DFT results

Calculations on Al2GaBAs4 (space group Pmm2) with PET-OMAD-S (machine-learned potential) yield a Hill shear modulus of 45.36 GPa, a polycrystalline Young's modulus (Hill) of 113.7 GPa, a highest zone-center phonon frequency of the computed cell of 576.1 1/cm, a Poisson's ratio (Voigt–Reuss–Hill average) of 0.253, an empirical Vickers hardness estimate of 6.850 GPa and a polycrystalline longitudinal sound velocity of 5.558 km s⁻¹.

Calculations on monoclinic PbCdSTe (space group Cm, No. 8) with PBEsol yield a Hill shear modulus of 20.95 GPa, a polycrystalline Young's modulus (Hill) of 56.10 GPa, a Poisson's ratio (Voigt–Reuss–Hill average) of 0.339, a polycrystalline longitudinal sound velocity of 3.364 km s⁻¹, a shear sound speed (polycrystalline) of 1.661 km s⁻¹ and an elastic-constant Debye temperature TD of 186.9 K.

Calculations on tetragonal Pt8Al (space group I4/mmm, No. 139) with SevenNet-0 (machine-learned potential) yield a Hill shear modulus of 34.24 GPa, a polycrystalline Young's modulus (Hill) of 97.47 GPa, an elastic stiffness c11 of 264.7 GPa, an elastic stiffness c12 of 176.9 GPa, an elastic stiffness c13 of 197.7 GPa and an elastic stiffness c33 of 231.3 GPa.

Calculations on cubic Sr8N4O (space group F-43m, No. 216) with MACE-MPA-0+D3(BJ) (machine-learned potential) yield a Hill shear modulus of 20.95 GPa, a polycrystalline Young's modulus (Hill) of 54.58 GPa, an elastic stiffness c11 of 65.03 GPa, an elastic stiffness c12 of 36.70 GPa, an elastic stiffness c44 of 27.22 GPa and a Poisson's ratio (Voigt–Reuss–Hill average) of 0.303.

With r²SCAN, we obtain for triclinic CsYIn2I2Br4 (space group P1, No. 1) a Hill shear modulus of 3.63 GPa, a polycrystalline Young's modulus (Hill) of 9.40 GPa, a highest zone-center phonon frequency of the computed cell of 194.2 1/cm, a Poisson's ratio (Voigt–Reuss–Hill average) of 0.295, a polycrystalline longitudinal sound velocity of 1.734 km s⁻¹ and a shear sound speed (polycrystalline) of 0.936 km s⁻¹.

With MACE-MPA-0 (machine-learned potential), we obtain for Na6O2S (space group P-31m) a Hill shear modulus of 14.43 GPa, a polycrystalline Young's modulus (Hill) of 36.50 GPa, an elastic stiffness c11 of 54.94 GPa, an elastic stiffness c12 of 22.29 GPa, an elastic stiffness c13 of 16.54 GPa and an elastic stiffness c33 of 28.08 GPa.

With optB86b-vdW, we obtain for tetragonal Al2AsSb (space group I-42d, No. 122) a Hill shear modulus of 33.36 GPa, a polycrystalline Young's modulus (Hill) of 84.41 GPa, an elastic stiffness c11 of 90.52 GPa and an elastic stiffness c12 of 44.54 GPa.

With PET-OMAD-S (machine-learned potential), we obtain for Ta3TiW4 (space group P4/mmm) a Hill shear modulus of 48.10 GPa, a polycrystalline Young's modulus (Hill) of 134.4 GPa, an elastic stiffness c11 of 282.4 GPa, an elastic stiffness c12 of 184.1 GPa, an elastic stiffness c13 of 186.8 GPa and an elastic stiffness c33 of 279.6 GPa.

Calculations on tetragonal Mg6ZnO7 (space group I4/mmm, No. 139) with MACE-MPA-0 (machine-learned potential) yield a Hill shear modulus of 104.2 GPa, a polycrystalline Young's modulus (Hill) of 254.3 GPa, an elastic stiffness c11 of 305.6 GPa, an elastic stiffness c12 of 51.98 GPa, an elastic stiffness c13 of 98.78 GPa and an elastic stiffness c33 of 254.2 GPa.

With SevenNet-l3i5 (machine-learned potential), we obtain for orthorhombic WMoIrCu (space group Pmmm, No. 47) a Hill shear modulus of 72.16 GPa, a polycrystalline Young's modulus (Hill) of 199.9 GPa, a Poisson's ratio (Voigt–Reuss–Hill average) of 0.385, a polycrystalline longitudinal sound velocity of 5.067 km s⁻¹, a shear sound speed (polycrystalline) of 2.190 km s⁻¹ and an elastic-constant Debye temperature TD of 300.1 K.

Calculations on tetragonal CoPt3 (space group P4/nmm, No. 129) with EAM (force field) yield a Hill shear modulus of 63.17 GPa, a polycrystalline Young's modulus (Hill) of 174.4 GPa, an elastic stiffness c11 of 361.2 GPa, an elastic stiffness c12 of 203.1 GPa, an elastic stiffness c13 of 218.6 GPa and an elastic stiffness c33 of 246.8 GPa.

Calculations on monoclinic Sc3In2N5 (space group C2/m, No. 12) with PBEsol yield a Hill shear modulus of 120.8 GPa, a polycrystalline Young's modulus (Hill) of 301.4 GPa, a Poisson's ratio (Voigt–Reuss–Hill average) of 0.247, a polycrystalline longitudinal sound velocity of 7.640 km s⁻¹ and a shear sound speed (polycrystalline) of 4.429 km s⁻¹.